Simulation summary

ZnAsF5 (No. 15) by DFT-r2SCAN => elastic constant (C46) -2.2 GPa
Sr3LaNi2O8 (No. 38) by r²SCAN+U => elastic constant (C11) 234 GPa, elastic constant (C12) 86.5 GPa, elastic constant (C13) 78.1 GPa, elastic constant (C22) 234 GPa, elastic constant (C23) 78.1 GPa, elastic constant (C33) 253 GPa
Mg2CdO3 (No. 71) by DFT-r2SCAN => lattice constant a 3.082 Å, lattice constant b 4.441 Å, lattice constant c 9.380 Å, density 5.407 g/cm³, mean distance to the nearest neighbour 2.113 Å, mean distance from Cd to its 6 nearest neighbours 2.288 Å
InGaAlBP4 (No. 82) by DFT-r2SCAN => density 3.778 g/cm³, mean distance to the nearest neighbour 2.177 Å, lattice constant a 5.352 Å, lattice constant c 10.62 Å, mean distance from Ga to its 4 nearest neighbours 2.349 Å, mean distance from In to its 4 nearest neighbours 2.502 Å
Zn2Pb2SeS3 (No. 6) by DFT-r2SCAN => hole mass (harmonic mean over directions) 0.741 m_e
BiCdIrO6 (P-31c) by DFT-r2SCAN => electron density of states mass 5.7 m_e, effective density of conduction states at 300 K 3.5e+20 per cm³, distance to the next conduction band of its spin 0.17 eV, hole mass 1.5 m_e, hole density of states mass 2.7 m_e, effective density of valence states at 300 K 1.1e+20 per cm³
Li2HgPb5 (No. 63) by DFT-r2SCAN => theoretical band gap 0.00 eV
Ca2YHfBi4 (P2/m) by r²SCAN+rVV10 => resistivity times mean free path along worst axis 70.3 ×10⁻¹⁶ Ω m²